{"compound": "CuNi2Ba2", "space_group": "No. 71", "method": "r2SCAN", "nearest-neighbour spacing d(Ni–Ni) [Å]": 2.32, "first-neighbor distance r(Ni–Cu) [Å]": 2.48, "first-neighbor distance r(Ba–Ni) [Å]": 3.20}
{"compound": "PaNiBa2O6", "space_group": "No. 225", "method": "r²SCAN+U", "first-neighbor distance r(Ni–O) [Å]": 2.03, "first-neighbor distance r(Pa–O) [Å]": 2.15, "first-neighbor distance r(Ba–O) [Å]": 2.95}
{"compound": "Rh6SrSbAs3", "space_group": "No. 187", "method": "r2SCAN", "first-neighbor distance r(Rh–As) [Å]": 2.47, "first-neighbor distance r(Rh–Sb) [Å]": 2.61, "first-neighbor distance r(Sr–As) [Å]": 3.11}
{"compound": "SnZn2Au8", "space_group": "No. 12", "method": "r2SCAN", "first-neighbor distance r(Au–Zn) [Å]": 2.66, "first-neighbor distance r(Au–Sn) [Å]": 2.80}
{"compound": "RhZnLa2O6", "space_group": "No. 148", "method": "r2SCAN", "first-neighbor distance r(Rh–O) [Å]": 2.00, "first-neighbor distance r(Zn–O) [Å]": 2.06, "first-neighbor distance r(La–O) [Å]": 2.39}
{"compound": "ThMnTe3", "space_group": "No. 63", "method": "r²SCAN+rVV10", "first-neighbor distance r(Mn–Te) [Å]": 2.74, "first-neighbor distance r(Th–Te) [Å]": 3.17}
{"compound": "Y5AsSe4", "space_group": "No. 71", "method": "r2SCAN", "first-neighbor distance r(Y–As) [Å]": 2.84, "first-neighbor distance r(Y–Se) [Å]": 2.88}
{"compound": "La3AgO6", "space_group": "P2/m", "method": "r2SCAN", "first-neighbor distance r(Ag–O) [Å]": 2.00, "first-neighbor distance r(La–O) [Å]": 2.33}
{"compound": "C14H12CuN2O8S2", "space_group": "No. 2", "method": "r²SCAN+rVV10", "first-neighbor distance r(Cu–O) [Å]": 1.94}
{"compound": "BaY2Si3O10", "space_group": "P21/m", "method": "r2SCAN", "first-neighbor distance r(Si–O) [Å]": 1.61, "first-neighbor distance r(Y–O) [Å]": 2.20, "first-neighbor distance r(Ba–O) [Å]": 2.70}
{"compound": "GaZr10Sb6", "space_group": "No. 162", "method": "r2SCAN", "first-neighbor distance r(Zr–Ga) [Å]": 2.70, "first-neighbor distance r(Zr–Sb) [Å]": 2.92, "nearest-neighbour spacing d(Zr–Zr) [Å]": 2.93}
{"compound": "SnHgS", "space_group": "No. 11", "method": "r²SCAN+rVV10", "first-neighbor distance r(Sn–S) [Å]": 2.62, "nearest-neighbour spacing d(Hg–Hg) [Å]": 3.05}
{"compound": "C6H6O4", "space_group": "No. 11", "method": "r²SCAN+rVV10", "first-neighbor distance r(C–H) [Å]": 1.09, "first-neighbor distance r(C–O) [Å]": 1.19, "nearest-neighbour spacing d(C–C) [Å]": 1.48}
{"compound": "GeO", "space_group": "No. 57", "method": "r²SCAN+rVV10", "first-neighbor distance r(Ge–O) [Å]": 1.92}
{"compound": "ZnC8O4F4·4H2O", "space_group": "No. 2", "method": "r²SCAN+rVV10", "first-neighbor distance r(H–O) [Å]": 0.97, "first-neighbor distance r(C–O) [Å]": 1.26, "first-neighbor distance r(C–F) [Å]": 1.33, "nearest-neighbour spacing d(C–C) [Å]": 1.38, "first-neighbor distance r(Zn–O) [Å]": 2.07}
{"compound": "La2Pd6Sb3", "space_group": "P-62m", "method": "r2SCAN", "first-neighbor distance r(Pd–Sb) [Å]": 2.61, "first-neighbor distance r(La–Pd) [Å]": 3.23}
{"compound": "C6H6N2O2", "space_group": "P21/c", "method": "r²SCAN+rVV10", "first-neighbor distance r(H–N) [Å]": 1.01, "first-neighbor distance r(C–H) [Å]": 1.08, "first-neighbor distance r(O–N) [Å]": 1.24, "first-neighbor distance r(C–N) [Å]": 1.34}
{"compound": "Pd3MnSr2Sb4", "space_group": "No. 115", "method": "r2SCAN", "first-neighbor distance r(Pd–Sb) [Å]": 2.68, "first-neighbor distance r(Mn–Sb) [Å]": 2.74, "first-neighbor distance r(Sr–Sb) [Å]": 3.51}
{"compound": "La3YTe6", "space_group": "R-3", "method": "r²SCAN+rVV10", "first-neighbor distance r(Y–Te) [Å]": 3.01, "first-neighbor distance r(La–Te) [Å]": 3.14}
{"compound": "BaMgZn", "space_group": "P-62m", "method": "r2SCAN", "first-neighbor distance r(Mg–Zn) [Å]": 2.95, "first-neighbor distance r(Ba–Zn) [Å]": 3.40}
{"compound": "Bi2PdCa2", "space_group": "No. 12", "method": "r²SCAN+rVV10", "first-neighbor distance r(Pd–Bi) [Å]": 2.75, "first-neighbor distance r(Ca–Pd) [Å]": 3.17, "first-neighbor distance r(Ca–Bi) [Å]": 3.23}
{"compound": "ScNbP", "space_group": "Pnma", "method": "r2SCAN", "first-neighbor distance r(Nb–P) [Å]": 2.55, "first-neighbor distance r(Sc–P) [Å]": 2.73}
{"compound": "Bi2InBa", "space_group": "No. 15", "method": "r²SCAN+rVV10", "first-neighbor distance r(In–Bi) [Å]": 2.95, "first-neighbor distance r(Ba–Bi) [Å]": 3.59}
{"compound": "Sc2TiCo5B2", "space_group": "P4/mbm", "method": "r2SCAN", "first-neighbor distance r(Co–B) [Å]": 2.07, "first-neighbor distance r(Ti–Co) [Å]": 2.53, "first-neighbor distance r(Sc–B) [Å]": 2.54}
{"compound": "RuI3Br", "space_group": "No. 11", "method": "r²SCAN+rVV10", "first-neighbor distance r(Ru–Br) [Å]": 2.51, "first-neighbor distance r(Ru–I) [Å]": 2.59}
{"compound": "PuCm2O6", "space_group": "No. 164", "method": "r²SCAN+U", "first-neighbor distance r(Pu–O) [Å]": 2.11, "Cm–O nearest-neighbor distance [Å]": 2.35}
{"compound": "CrCo2NaF8", "space_group": "No. 65", "method": "r²SCAN+U", "first-neighbor distance r(Cr–F) [Å]": 1.91, "first-neighbor distance r(Co–F) [Å]": 2.01, "first-neighbor distance r(Na–F) [Å]": 2.13}
{"compound": "NbNiTe5", "space_group": "Cmcm", "method": "r²SCAN+rVV10", "first-neighbor distance r(Ni–Te) [Å]": 2.56, "first-neighbor distance r(Nb–Te) [Å]": 2.82}
{"compound": "Sn4CuIrLa2", "space_group": "No. 38", "method": "r2SCAN", "first-neighbor distance r(Cu–Sn) [Å]": 2.50, "first-neighbor distance r(Ir–Sn) [Å]": 2.57, "first-neighbor distance r(La–Sn) [Å]": 3.36}
{"compound": "La6RuRh2Pd", "space_group": "R3", "method": "r2SCAN", "first-neighbor distance r(La–Ru) [Å]": 2.81, "first-neighbor distance r(La–Rh) [Å]": 2.89, "first-neighbor distance r(La–Pd) [Å]": 2.97}
{"compound": "CrCuBaSe3", "space_group": "No. 63", "method": "r2SCAN", "first-neighbor distance r(Cu–Se) [Å]": 2.40, "first-neighbor distance r(Cr–Se) [Å]": 2.65, "first-neighbor distance r(Ba–Se) [Å]": 3.26}
{"compound": "Hf2MoPd", "space_group": "Fm-3m", "method": "r2SCAN", "first-neighbor distance r(Hf–Mo) [Å]": 2.85, "first-neighbor distance r(Hf–Pd) [Å]": 2.85}